Computed values

We ran DFT (r2SCAN) on the (101) tetragonal SrAu₂Si₂ surface in I4/mmm, tetragonal (half a plane of Sr termination above Au) and found that its outward relaxation of surface Sr atoms relative to the slab center is -0.09 Å.

When the (111) monoclinic InF₂ surface in C2/c, monoclinic (F termination above F and F) is calculated with DFT (r2SCAN), the outward relaxation of surface F atoms relative to the slab center is -0.15 Å.

We ran r²SCAN+rVV10 on the (010) orthorhombic ordered Hg₀.₂₅Zn₀.₇₅Se surface in Pmn2₁, orthorhombic (Zn₂Se₂ termination above Se) and found that its outward relaxation of surface Zn atoms relative to the slab center is -0.59 Å and its outward relaxation of surface Se atoms relative to the slab center is 0.19 Å.

When the (110) orthorhombic CaV₃O₇ surface in Pnma, orthorhombic (O termination above V) is calculated with r²SCAN+U, the outward relaxation of surface O atoms relative to the slab center is -0.05 Å.

When the (001) surface plane of tetragonal calcium tetraboride (CaB₄) in P4/mbm, tetragonal (half a plane of Ca termination above B) is calculated with DFT (r2SCAN), the outward relaxation of surface Ca atoms relative to the slab center is -0.24 Å.

We ran DFT (r2SCAN) on the (110) orthorhombic YPd surface in Cmcm, orthorhombic (Y termination above Pd) and found that its outward relaxation of surface Y atoms relative to the slab center is -0.17 Å.

We ran DFT (r2SCAN) on the (010) monoclinic Ba₂WO₃F₄ surface in Cc, monoclinic (BaO termination above F) and found that its outward relaxation of surface Ba atoms relative to the slab center is -0.18 Å and its outward relaxation of surface O atoms relative to the slab center is 0.02 Å.

When the (110) monoclinic Ca₄Mg[B₄O₆(OH)₆](CO₃)₂ surface in C2/m, monoclinic (O termination above H) is calculated with r²SCAN+rVV10, the outward relaxation of surface O atoms relative to the slab center is -0.33 Å.